DFT results

crystal, symmetry, method, ρλ figure of merit along the worst transport axis [×10⁻¹⁶ Ω m²]
TiMo2B2, "P4/mbm, no. 127", r²SCAN, 26.0
Rh2Se3, Pbcn, r²SCAN, 408